Simulation summary

Mg4Te3Se [P-4m2]
functional: r2SCAN+rVV10 and r2SCAN
effective LO phonon energy ħω_LO: 38 meV

BaPrMn2O5 [P4/mmm]
functional: r2SCAN+U
C_abs/V of a small sphere in water (400–700 nm): 2.3 μm²/μm³
C_abs/V of a small sphere in water (700–1350 nm): 18 μm²/μm³

RbGdW2O8 [C2/c]
functional: r²SCAN
elastic tensor component C44: 57.2 GPa
elastic tensor component C55: 55.1 GPa
elastic tensor component C66: 43.4 GPa
elastic tensor component C15: -1.2 GPa
elastic tensor component C25: 13.4 GPa
elastic tensor component C35: 19.4 GPa

Sr2La2CuMnO8 [Pmmm]
functional: r2SCAN+U
DOS at the Fermi level: 0.060 per eV per atom

BaSrIrGa [R3m]
functional: r2SCAN+rVV10
atomic volume: 34.3 Å³ per atom

SrCuSi [P6_3/mmc]
functional: r²SCAN
E_form: -0.38 eV per atom

Rb4AgI2Br [P2/m]
functional: HSE06
calculated E_g^dir: 2.54 eV
calculated E_g^SOC: 2.54 eV
calculated direct band gap with SOC: 2.54 eV

BAlAs2 [Pmm2], +1.5% equibiaxial strain in (001)
functional: PET-OMat-S+D3(BJ) (machine-learned potential)
atomic volume: 18.1 Å³ per atom

Na2PdO2 [Immm], interstitial sodium (Na_{i})
functional: HSE06
remark: further charges may be stable
donor level (+1/0) above E_v: 2.40 eV
donor level (+1/0) below E_c: 0.71 eV

film of Ba2HfS4(001) on TeO2(100)
functional: r2SCAN+rVV10 with HSE06 band edges
barrier height for holes going from Ba2HfS4 to TeO2: 0.97 eV
barrier height for electrons going from TeO2 to Ba2HfS4: -1.53 eV

LaInAl [Immm]
functional: r²SCAN
compression modulus: 60 GPa

Sc on BeTe(110)
functional: r²SCAN
interface energy E_int: -1.15 J/m²

Mg3BN3 [P63/m]
functional: r2SCAN with spin–orbit coupling
spin splitting of the valence band: 0.00 meV
spin-splitting parameter α of the valence band: 0.00 eV Å
conduction band spin-splitting energy: 0.00 meV
spin-splitting strength α in the conduction band: 0.00 eV Å

Sc2WCo5B2 [P4/mbm]
functional: r²SCAN
magnetic moment per atom: 0.31 μB/atom

Cs2Al2Se3S [Pm]
functional: TPSSh
onset of the high-absorption region (α ≥ 10/μm): 4.933 eV
589 nm reflectivity: 11.37 %
index of refraction at 589 nm: 2.017
imaginary refractive index (589 nm): 0.000
index of refraction at 193 nm: 2.709
imaginary refractive index (193 nm): 1.232

PbRuTeO6 [P312], -2% equibiaxial strain in (0001)
functional: HSE06
a-axis lattice constant: 5.129 Å
cell length c: 5.534 Å
ρ_calc: 7.004 g/cm3
mean NN distance: 1.998 Å
minimum distance from Te to its nearest neighbors: 1.921 Å
longest Te bond length in the first coordination shell: 1.921 Å